Simulation summary

| Compound | Symmetry | Theory | Result |
|---|---|---|---|
| ZnPb3S4 | Pmm2 | PET-OMat-S (machine-learned potential) | volume of the conventional unit cell 209.0 Å³; number of formula units Z 1 |
| MgScGa | F-43m | MACE-MPA-0 (machine-learned potential) | volume of the conventional unit cell 273.2 Å³; number of formula units Z 4 |
| VHf8 | I4/mmm | PET-OMat-S (machine-learned potential) | conventional cell volume (18 atoms) 385.9 Å³; volume per atom 21.44 Å³ |
| FeCrTa2 | P4_2/mmc | PBEsol | cell volume (16 atoms) 224.0 Å³ |
| YRbFr2Cl6 | Fm-3m | r2SCAN+rVV10 | unit cell volume (40 atoms) 1456 Å³ |
| RbTbMo2O8 | C2/c | HSE06 | cell volume V 649.4 Å³; number of atoms in the cell 48 |
| Sc2RuLi | Fm-3m | LDA | unit cell volume (Z = 4) 259.9 Å³ |
| K2RbAu3Sb2 | R3m | r2SCAN+D3(BJ) | cell volume V (hexagonal axes, 24 atoms) 736.3 Å³ |
| Ta3Ge2 | P4/mbm | r2SCAN+SOC | volume of the conventional unit cell (Z = 2) 164.6 Å³; volume per atom 16.46 Å³ |
| potassium metatitanate | Imm2 | optB88-vdW | unit cell volume 185.1 Å³; number of formula units Z 2; volume per atom 15.42 Å³ |
| ZnBaGe3 | I4mm | r2SCAN | unit-cell volume 225.5 Å³; number of atoms in the cell 10 |
| SnSrP | P4/nmm | PBEsol | conventional cell volume (Z = 2) 166.2 Å³ |
| W7MnY16O48 | P1 | r2SCAN | cell volume V (72 atoms) 930.2 Å³ |
| AlInPAs | P3m1 | r2SCAN | unit cell volume 96.83 Å³; number of atoms in the cell 4 |
| Ni3Co3Ru2 | P-4m2 | PET-OMat-S (machine-learned potential) | unit cell volume 93.40 Å³; number of atoms in the cell 8 |
| GeSi2O6 | C2 | LDA | volume of the unit cell (18 atoms) 211.6 Å³ |
| CsCl-type AgLa | - | r2SCAN | unit cell volume (2 atoms) 55.58 Å³ |
| Li5AlTc8N16 | C2/m | r2SCANh | unit cell volume (Z = 2) 559.8 Å³ |
| Heusler SnNi2Nb | - | rSCAN | volume of the unit cell (16 atoms) 233.3 Å³; volume per atom 14.58 Å³ |
| ZnMg2N2 | I4/mmm | PBEsol | volume of the conventional unit cell 118.5 Å³; number of atoms in the cell 10 |
| In3Pd4La2Si | P-4m2 | PBEsol | cell volume V 212.7 Å³; number of atoms in the cell 10 |
| Sn2NiNb6 | P-62m | r2SCAN | unit cell volume 164.9 Å³; number of formula units Z 1; volume per atom 18.32 Å³ |
| indium antimonate | I4_1md | r2SCAN | volume of the unit cell 295.0 Å³; number of atoms in the cell 24; volume per atom 12.29 Å³ |
| ZnCdMgO3 | Cm | MACE-MPA-0+D3(BJ) (machine-learned potential) | volume of the conventional unit cell (12 atoms) 160.1 Å³ |